Computed values

We ran HSE06 with spin–orbit coupling on electrons in BaCuN (C2/c) and found that its S at carrier concentration 1e+18 cm⁻³ and T = 300 K is -344 μV/K, its S at carrier concentration 1e+19 cm⁻³ and T = 300 K is -159 μV/K and its S at carrier concentration 1e+20 cm⁻³ and T = 300 K is -46 μV/K.

When Y2VO4(AsO4) (No. 119) is calculated with r²SCAN, the ΔE_hull is 0.0 meV/atom, the cohesive energy per atom is 6.17 eV per atom and the density is 4.52 g/cm^3.

We ran r²SCAN on Cu2Sb-type manganese aluminum germanide (No. 129) and found that its density is 5.77 g/cm^3, its energy above the convex hull of competing phases is 19 meV/atom, its cohesive energy per atom is 3.76 eV per atom and its total DOS at the Fermi energy is 0.31 per eV per atom. Measurements on it find a density of 5.65 g/cm³ (tetragonal).

We ran r²SCAN on the (100) facet of RuIrO4 (No. 65) (top layer O, then RuIrO2) and found that its E_surf is 1.57 J/m².

We ran r²SCAN on La2PdPtGe4 (No. 38) and found that its mean imaginary dielectric constant ε₂ due to interband transitions at wavelengths of 800 to 2500 nm is 31.

We ran PBEsol+DMFT on Ti4CrWGa4 (No. 83) and found that its largest long-lived d-shell local moment in the paramagnetic state is 3.511 μ_B and its instantaneous d-shell moment (maximum over sites) is 3.760 μ_B.

When Mo8Ga40C (No. 148) is calculated with r²SCAN, the 4d-projected electron count per Mo site in the occupied bands is 5.7, the occupied Mo 4d band center relative to the Fermi level is -2.84 eV, the 4s-projected electron count per Ga site in the occupied bands is 1.1, the occupied Ga 4s band center relative to the Fermi level is -6.57 eV, the 4p-projected electron count per Ga site in the occupied bands is 1.9 and the occupied Ga 4p band center relative to the Fermi level is -4.18 eV.

We ran r²SCAN on the neutral Ga vacancy in gadolinium orthogallate (GdGaO3) (No. 62) (Ga-rich) and found that its formation energy before relaxation is 10.62 eV and its net magnetic moment change Δμ is 1 μ_B.

When BaAg2SnS4 (I222) is calculated with AMSET without the carriers' screening of phonons (r2SCAN's bands fitted to HSE06's, with spin-orbit coupling), the relative contribution of polar optical phonons to electron scattering in the pure crystal at 900 K is 98 %, the ratio of the maximum n-type power factor along the best axis to the worst-axis power factor at the same carrier concentration (AMSET, 900 K) is 2.0, the AMSET-calculated best-axis power factor (PF) at 900 K, maximized over electron concentration is 4.3 μW/(cm K²), the electrical conductivity at an electron concentration of 10¹⁹ cm⁻³ and 900 K (AMSET) is 23 S/cm and the electron mobility at n = 10¹⁹ cm⁻³ and 900 K (AMSET) is 14 cm²/Vs.

We ran PET-MAD-S 1.6 (machine-learned potential) on ordered Rb0.5Li0.5HBrCl (No. 5) and found that its average volume per atom is 25.5 Å3/atom.

We ran r2SCANh on Ce3Al (P63/mmc) and found that its net spin moment is 1.10 μB per atom.

When a Pt(100)/InPS4(100) Schottky contact is calculated with r2SCAN+rVV10 with HSE06 band edges (remark: this method failed a lab check: a barrier's change between two metals on one substrate), the n-type barrier height is 2.00 eV and the p-type barrier height is 1.47 eV.

We ran r2SCAN with HSE06 band edges on IrSi on ZnS(110) (remark: this method failed a lab check: a barrier's change between two contacts on one III–V crystal; this method failed a lab check: a barrier's change between two nitrides or other such compounds on Si or Ge) and found that its n-type barrier height is 1.66 eV and its p-type barrier height is 1.70 eV.

We ran r²SCAN on Ti5TaC5 (No. 12) and found that its bulk modulus B0 is 240 GPa.

We ran r²SCAN on NpCm2N4 (No. 55) and found that its valence band effective density of states Nv at 300 K is 2.1e+19 cm^-3, its energy separation to the next valence band of the same spin is 0.43 eV and its depth of the opposite-spin valence-band top below the VBM is 0.79 eV.

When NbZnAl2 (No. 119) is calculated with r²SCAN, the unscreened intraband plasma energy is 4.25 eV, the unscreened plasma energy (minimum over polarisation directions) is 4.19 eV, the lowest plasmon energy is 17.11 eV, the absorptance averaged over the solar spectrum in the opaque limit is 53 %, the light transmittance τv of a 10 nm layer is 30 % and the hyperbolic bandwidth is 0.00 eV.

When LiBiSe2 (No. 166) is calculated with r²SCAN, the mean Bader atomic volume of lithium is 4.2 Å^3, the mean Bader atomic volume of bismuth is 23.2 Å^3 and the mean Bader atomic volume of selenium is 35.0 Å^3.

When PdCuIn4 (No. 97) is calculated with GGA-PBEsol, the formation enthalpy is -0.23 eV per atom.

When mobile electrons in TiGeO3 (No. 87) is calculated with HSE06 with spin–orbit coupling, the S at carrier concentration 1e+18 cm⁻³ and T = 600 K is -601 μV/K, the S at carrier concentration 1e+19 cm⁻³ and T = 600 K is -403 μV/K, the S at carrier concentration 1e+20 cm⁻³ and T = 600 K is -213 μV/K and the S at carrier concentration 1e+21 cm⁻³ and T = 600 K is -51 μV/K.

When Ca11Au4In9 (No. 65) is calculated with r²SCAN, the density is 5.96 g/cm^3, the energy above the convex hull of competing phases is 0 meV/atom, the cohesive energy per atom is 3.10 eV per atom and the total DOS at the Fermi energy is 0.45 per eV per atom.

When Ba2MgB2S6 (C2/m) is calculated with GGA-PBEsol (remark: doubtful), the hole conductivity effective mass (directional harmonic mean) is 0.680 m₀.

We ran r²SCAN on Ni2Rh13 (No. 2) and found that its shear modulus of elasticity is 68 GPa and its Young's modulus (Y) is 183 GPa.

We ran GGA-PBEsol on FeCoIn (No. 107) and found that its bulk modulus B0 is 144 GPa.

When Lu2SeS2 (Immm) is calculated with r2SCAN+rVV10, the average volume per atom is 25.4 Å3/atom.

When ScZrGa2 (No. 38) is calculated with r²SCAN, the C_abs/V of a small sphere in water (400–700 nm) is 18 μm²/μm³ and the C_abs/V of a small sphere in water (700–1350 nm) is 6.9 μm²/μm³.

When Ta2FeRuAs2 (No. 6) is calculated with r²SCAN, the density-of-states mass of conduction electrons is 0.66 m₀, the effective density of states in the conduction band at 300 K is 1.4e+19 cm^-3, the energy offset of the second conduction band from the first is 0.00 eV, the effective mass (holes) is 0.89 m₀, the hole DOS effective mass is 1.2 m₀ and the valence band effective density of states Nv at 300 K is 3.2e+19 cm^-3.

We ran r2SCAN+rVV10 on TlIn5Se8 (No. 12) and found that its ΔE_hull is 1 meV/atom, its cohesive energy per atom is 3.33 eV per atom, its density is 6.22 g/cm^3 and its E_form (SOC) is -0.658 eV per atom.

When Sr2NiCu3Ge4 (No. 115) is calculated with r²SCAN, the bulk modulus B0 is 82 GPa.

We ran r²SCAN on KAg2F3 (Cmc21) and found that its ΔE_hull is 42 meV/atom, its cohesive energy per atom is 3.26 eV per atom and its density is 5.47 g/cm^3.

We ran r2SCAN+U+rVV10 shifted to the HSE06 gap on Tl2MnSnI6 (No. 146) and found that its real part of the refractive index at 589 nm with the electric field perpendicular to c is 2.68 and its index of refraction along c at a wavelength of 589 nm is 2.60.

When Sr4Zn2AlSi5 (No. 187) is calculated with r²SCAN, the DOS at EF is 0.35 per eV per atom.

We ran r2SCAN+U on CuFe(PO4)2 (No. 11) and found that its ΔE_hull is 56 meV/atom and its density is 3.56 g/cm^3.